Computed values

PET-OMAD-S (machine-learned potential) predicts that rhombohedral ZnSiN2 [R3m] (under biaxial strain of +3% in the (11-20) plane) has a strain-induced change in total energy of 20.95 meV/atom and a mean in-plane stress σ∥ (positive = tensile) of 10.11 GPa.
DFT (PBE) predicts that TaNbN2 [Ama2] (+1.6% biaxial strain in the (100) plane, other dimensions held) has a strain-induced change in total energy of 13.12 meV/atom and a mean in-plane stress σ∥ (positive = tensile) of 11.87 GPa.
PET-MAD-S 1.6+D3(BJ) (machine-learned potential) predicts that rock-salt SrS (ε = +2.4% along [111], all other strain components zero) has a strain-induced change in total energy of 4.305 meV/atom and a uniaxial stress (tension positive) of 2.132 GPa.
DFT (PBEsol) gives InGa2AlO6 [Cm] (-0.8% biaxial strain in the (001) plane) a strain-induced change in total energy of 1.540 meV/atom and a mean in-plane stress σ∥ (positive = tensile) of -2.432 GPa.
PET-MAD-S 1.6 (machine-learned potential) predicts that tetragonal V2H [I41/amd] (under biaxial strain of +1% in the (100) plane) has a strain-induced change in total energy of 1.922 meV/atom and a mean in-plane stress σ∥ (positive = tensile) of 3.205 GPa.
DFT (PBEsol) gives hcp Cd [P63/mmc] (+1.6% uniaxial strain along [0001]) (remark: doubtful: the k-mesh, or the interpolation on it, may be too coarse) a strain-induced change in total energy of 1.386 meV/atom and a uniaxial stress (tension positive) of 1.335 GPa.
MACE-MPA-0 (machine-learned potential) predicts that hexagonal La2O2S [P-3m1] (under biaxial strain of +0.8% in the (0001) plane) has a strain-induced change in total energy of 1.227 meV/atom and a mean in-plane stress σ∥ (positive = tensile) of 1.216 GPa.
PET-OMat-S (machine-learned potential) gives zinc-blende AlP [F-43m] (+2.4% uniaxial strain along [001], other dimensions held) a strain-induced change in total energy of 4.795 meV/atom and a uniaxial stress (tension positive) of 3.012 GPa.